GaK2NaSb2 (Ibam, no. 72); r2SCAN+rVV10; unit cell volume (Z = 4): 766.6 Å³
GaSbSi2 (Pmm2, no. 25); r2SCAN+rVV10; volume of the unit cell: 95.88 Å³; number of formula units Z: 1
AgPd2Zn6 (P-62m, no. 189); PBEsol; conventional cell volume (Z = 1): 129.1 Å³; volume per atom: 14.35 Å³
Pt3S2Se6 (P1, no. 1); r2SCAN; volume of the unit cell: 222.3 Å³; number of atoms in the cell: 11
K2Cr3Hf4Si3O24 (C2); PBE0; conventional cell volume: 1151 Å³; number of atoms in the cell: 72
Ca13Ni2Zn4 (Immm, no. 71); r2SCAN; unit-cell volume: 1211 Å³; number of formula units Z: 2
Mg4STe3 (Pmn21, no. 31); PET-OMat-S (machine-learned potential); volume of the unit cell: 499.0 Å³; number of atoms in the cell: 16
AlCdSbTe (R3m, no. 160); HSE06+D3; unit cell volume (hexagonal axes): 365.5 Å³; number of formula units Z: 3
S2Se2Sn3 (C2/m, no. 12); r2SCAN+rVV10; volume of the unit cell (14 atoms): 359.2 Å³; volume per atom: 25.66 Å³
Sr2HfSnO6 (P21/m); r2SCAN; unit cell volume (20 atoms): 269.2 Å³
BaCa2O5Sr2 (C2/m, no. 12); r2SCAN; cell volume: 332.1 Å³; number of formula units Z: 2
Y2Ag2Te (P-6m2); PBEsol; unit cell volume: 127.7 Å³; number of formula units Z: 1
ScAuSi (P-6m2); r2SCAN; unit-cell volume (Z = 2): 106.3 Å³
As2HKO6 (C2, no. 5); HSE06; unit cell volume: 328.8 Å³; number of formula units Z: 2
Mo2S2Te4W (P3m1, no. 156); r2SCAN+rVV10; volume of the conventional unit cell: 211.7 Å³; number of formula units Z: 1; volume per atom: 23.52 Å³
Li6N6UZr2 (P-31m, no. 162); r2SCAN; unit-cell volume (Z = 1): 159.0 Å³
CrVO3 (P-1); r2SCAN+U; unit cell volume: 198.6 Å³; number of atoms in the cell: 20; volume per atom: 9.930 Å³
Ba2F6Sn (Immm, no. 71); MS0; conventional cell volume: 335.4 Å³; number of formula units Z: 2; volume per atom: 18.63 Å³
BaSrPdO2Se (I4/mmm); HSE06; unit cell volume (24 atoms): 480.1 Å³
AlF2NSeSi (C2, no. 5); r2SCAN+rVV10; unit cell volume: 1429 Å³; number of formula units Z: 16; volume per atom: 14.89 Å³
F8PbSn (Cmmm, no. 65); r2SCAN; unit cell volume: 277.8 Å³; number of formula units Z: 2
Ca2MgNpO6 (P21/c, no. 14); r2SCAN; volume of the unit cell: 252.8 Å³; number of atoms in the cell: 20
Al5CuNi2 (R3m, no. 160); PBEsol; cell volume (hexagonal axes, 24 atoms): 327.2 Å³; volume per atom: 13.63 Å³
Ni2FeRuO6 (R3); r2SCAN+U; conventional cell volume (hexagonal axes, 30 atoms): 303.9 Å³
Li5Ni5O12Ti2 (C2, no. 5); PBE+U; unit cell volume: 433.9 Å³; number of atoms in the cell: 48; volume per atom: 9.040 Å³
BaSc2ZrO6 (R32); PBE+U+D3(BJ)-ATM; unit-cell volume (hexagonal axes): 396.7 Å³; number of formula units Z: 3
S2SeZn3 (P31m, no. 157); HSE06; cell volume V (Z = 2): 252.1 Å³
Mn3Ta2Ti (P4/mmm, no. 123); PBEsol; conventional cell volume: 80.93 Å³; number of atoms in the cell: 6; volume per atom: 13.49 Å³
K3S6Sb2Sc (C2/m, no. 12); r2SCAN+rVV10; conventional cell volume: 591.6 Å³; number of formula units Z: 2
SnSiGe2 (P3m1); GFN1-xTB (tight binding); volume of the unit cell (4 atoms): 102.2 Å³; volume per atom: 25.55 Å³
Mg7NiO8 (P4/mmm); r2SCAN; volume of the conventional unit cell: 148.2 Å³; number of atoms in the cell: 16; volume per atom: 9.260 Å³
NaO6ScSe2 (Pnma, no. 62); vdW-DF3-opt2; unit-cell volume (Z = 4): 570.0 Å³; volume per atom: 14.25 Å³